First-principles data

1. glassy Ta₀.₅₇Ti₀.₄₃O₂.₂₈₅: r²SCAN+rVV10 (remark: a learned potential made the glass) harmonic cV at 500 K 0.448 kJ/(kg K), harmonic cV at 600 K 0.464 kJ/(kg K)
2. glassy Ga₀.₆₁Si₀.₂₄In₀.₀₈Zn₀.₀₇O₁.₅₈₅: r²SCAN+rVV10 (remark: a learned potential made the glass) harmonic cV at 100 K 0.213 kJ/(kg K), harmonic cV at 150 K 0.317 kJ/(kg K), harmonic cV at 200 K 0.399 kJ/(kg K), harmonic cV at 250 K 0.463 kJ/(kg K), harmonic cV at 300 K 0.514 kJ/(kg K), harmonic cV at 400 K 0.583 kJ/(kg K)
3. glassy Si₀.₅₁B₀.₃₄Ge₀.₁₅O₁.₈₃: r²SCAN+rVV10 (remark: a learned potential made the glass; the cells have voids) harmonic cV at 100 K 0.270 kJ/(kg K), harmonic cV at 150 K 0.405 kJ/(kg K), harmonic cV at 200 K 0.520 kJ/(kg K), harmonic cV at 250 K 0.618 kJ/(kg K), harmonic cV at 300 K 0.703 kJ/(kg K), harmonic cV at 400 K 0.835 kJ/(kg K)
4. glassy BSiOxNy (B:Si = 50:50, O:N = 90:10): r²SCAN+rVV10 (remark: a learned potential made the glass; the cells have voids) harmonic cV at 500 K 1.07 kJ/(kg K), harmonic cV at 600 K 1.16 kJ/(kg K)
5. glassy LaZrOxNy (La:Zr = 50:50, O:N = 75:25): r²SCAN+rVV10 (remark: a learned potential made the glass) harmonic cV at 500 K 0.421 kJ/(kg K), harmonic cV at 600 K 0.431 kJ/(kg K)
6. glassy Hf₀.₅₁Nb₀.₃₁Y₀.₁₈O₂.₀₆₅: r²SCAN+rVV10 (remark: a learned potential made the glass) harmonic cV at 100 K 0.142 kJ/(kg K), harmonic cV at 150 K 0.214 kJ/(kg K), harmonic cV at 200 K 0.270 kJ/(kg K), harmonic cV at 250 K 0.311 kJ/(kg K), harmonic cV at 300 K 0.342 kJ/(kg K), harmonic cV at 400 K 0.381 kJ/(kg K)
7. glassy (CaO)₀.₃(Al₂O₃)₀.₁(SiO₂)₀.₆: r²SCAN+rVV10 (remark: a learned potential made the glass) harmonic cV at 100 K 0.279 kJ/(kg K), harmonic cV at 150 K 0.433 kJ/(kg K), harmonic cV at 200 K 0.558 kJ/(kg K), harmonic cV at 250 K 0.659 kJ/(kg K), harmonic cV at 300 K 0.741 kJ/(kg K), harmonic cV at 400 K 0.860 kJ/(kg K)
8. glassy AlMgOxNy (Al:Mg = 53:47, O:N = 93:7): r²SCAN+rVV10 (remark: a learned potential made the glass) harmonic cV at 100 K 0.252 kJ/(kg K), harmonic cV at 150 K 0.442 kJ/(kg K), harmonic cV at 200 K 0.605 kJ/(kg K), harmonic cV at 250 K 0.735 kJ/(kg K), harmonic cV at 300 K 0.834 kJ/(kg K), harmonic cV at 400 K 0.968 kJ/(kg K)
9. glassy Ta₀.₄₂Hf₀.₃Sr₀.₁₅Zr₀.₁₃O₂.₀₆: r²SCAN+rVV10 (remark: a learned potential made the glass) harmonic cV at 100 K 0.136 kJ/(kg K), harmonic cV at 150 K 0.198 kJ/(kg K), harmonic cV at 200 K 0.245 kJ/(kg K), harmonic cV at 250 K 0.281 kJ/(kg K), harmonic cV at 300 K 0.308 kJ/(kg K), harmonic cV at 400 K 0.342 kJ/(kg K)
10. amorphous Hf54Zr33Al13 oxide: r²SCAN+rVV10 (remark: a learned potential made the glass) harmonic cV at 500 K 0.404 kJ/(kg K), harmonic cV at 600 K 0.418 kJ/(kg K)
11. glassy Si₀.₅₆Al₀.₂₃Mg₀.₂₁O₁.₆₇₅: r²SCAN+rVV10 (remark: a learned potential made the glass) harmonic cV at 500 K 1.00 kJ/(kg K), harmonic cV at 600 K 1.06 kJ/(kg K)
12. amorphous La54Hf46 oxide: r²SCAN+rVV10 (remark: a learned potential made the glass) harmonic cV at 100 K 0.144 kJ/(kg K), harmonic cV at 150 K 0.204 kJ/(kg K), harmonic cV at 200 K 0.247 kJ/(kg K), harmonic cV at 250 K 0.277 kJ/(kg K), harmonic cV at 300 K 0.299 kJ/(kg K), harmonic cV at 400 K 0.325 kJ/(kg K)